Calculated properties

## PuNp<sub>2</sub>Ca<sub>3</sub>N<sub>6</sub> [C2/m]
r²SCAN results
calculated band gap E<sub>g</sub> of the nonmetallic spin channel: 2.20 eV

## CuAgF<sub>5</sub> [Cmcm]
r²SCAN+rVV10 results
calculated band gap E<sub>g</sub> of the nonmetallic spin channel: 1.60 eV

## Ba2LaReO6 [Fm-3m]
r²SCAN results
calculated band gap E<sub>g</sub> of the nonmetallic spin channel: 3.14 eV

## AmCsS<sub>4</sub> [P4/nbm]
r²SCAN+rVV10 results
calculated band gap E<sub>g</sub> of the nonmetallic spin channel: 1.99 eV

## PtFeBa<sub>2</sub>O<sub>6</sub> [R-3m]
r²SCAN+U results
calculated band gap E<sub>g</sub> of the nonmetallic spin channel: 2.15 eV